{"compound": "Sc2GaAlN4", "space_group": "I-4, No. 82", "method": "PBEsol", "elastic constant C13 [GPa]": 149.7, "elastic constant C33 [GPa]": 187.1, "elastic constant C44 [GPa]": 98.59, "Poisson's ratio (Hill average)": 0.349, "longitudinal speed of sound in a polycrystal [km/s]": 7.738, "transverse speed of sound in a polycrystal [km/s]": 3.729}
{"compound": "Ti2AlO", "space_group": "P63/mmc, No. 194", "system": "isolated S solute atom", "method": "r2SCAN", "remark": "it replaces O", "heat of solution at saturation [eV]": 1.70, "change of volume [Å³ per solute atom]": 13.2}
{"compound": "SrCrIrO6", "space_group": "P312, No. 149", "method": "r2SCAN", "electron density of states mass [m_e]": 4.5, "effective density of conduction states at 300 K [per cm³]": 2.4e+20, "distance to the next conduction band of its spin [eV]": 0.00, "hole mass [m_e]": 4.5, "hole density of states mass [m_e]": 4.7, "effective density of valence states at 300 K [per cm³]": 2.6e+20}
{"compound": "RbGaUBr6", "space_group": "P-31c", "method": "r2SCAN+U", "sizes of spin moments (with spin-orbit coupling, U) [μB]": 1.86, "net spin moment (with spin-orbit coupling) [μB per formula unit]": 1.90}
{"compound": "Co2MnGe(110)/InGaP2(100) [zincblende (110)] interface", "method": "r2SCAN+rVV10", "remark": "this method failed a lab check: work of separation", "work of separation [J/m²]": 2.42}
{"compound": "InGa3O6", "space_group": "R3, No. 146", "system": "carriers: electrons", "method": "PBEsol, with HSE06's band energies", "electron mobility from full matrix elements, along the best axis [cm²/(V s)]": 400, "electron mobility in the basal plane, where the crystal is tetragonal, trigonal or hexagonal [cm²/(V s)]": 400, "electron mobility along c, where the crystal is tetragonal, trigonal or hexagonal [cm²/(V s)]": 360, "weighted electron mobility, the mobility times the density-of-states mass to the power 3/2 [cm²/(V s)]": 45, "momentum relaxation time of electrons [fs]": 54, "size of the Seebeck coefficient with 10¹⁸ electrons per cm³, by that model [μV/K]": 260}
{"compound": "YThAl6", "space_group": "P-6m2", "method": "r2SCAN", "mean Bader basin volume (Y) [Å³]": 17.1, "mean Bader basin volume (Th) [Å³]": 25.5, "mean Bader basin volume (Al) [Å³]": 20.3}
{"compound": "cubic perovskite SrTiO3", "system": "Sr self-interstitial, growth conditions giving the lowest defect formation energy", "method": "r2SCAN with HSE06 band edges", "remark": "further charges may be stable; The perfect crystal gains by a distortion that a defect or a carrier set off in another calculation, so it is probably unstable at 0 K, and these numbers are for the undistorted form", "formation energy with Fermi level in mid gap [eV]": 3.13}
{"compound": "LaScO3/LaGa0.75Sc0.25O3 heterojunction (substrate: LaGa0.75Sc0.25O3(001))", "method": "a dielectric-dependent hybrid + SOC", "remark": "this method failed a lab check: barrier for electrons", "electron barrier from the first layer into the second [eV]": 0.190}
{"compound": "MoTc2C2", "space_group": "P63/mmc, No. 194", "method": "r2SCAN", "formation energy [eV per atom]": 0.2}
{"compound": "CeB6", "space_group": "Pm-3m, No. 221", "method": "LDA", "bulk modulus [GPa]": 188, "measured": "bulk modulus 166 GPa (CaB6 type)"}
{"compound": "Ni14CuGe", "space_group": "Amm2", "method": "r2SCAN", "states at the Fermi level per eV per atom of its element (Ni 3d)": 1.09, "states at the Fermi level per eV per atom of its element (Cu 3d)": 0.17, "states at the Fermi level per eV per atom of its element (Ge 4s)": 0.066, "states at the Fermi level per eV per atom of its element (Ge 4p)": 0.22}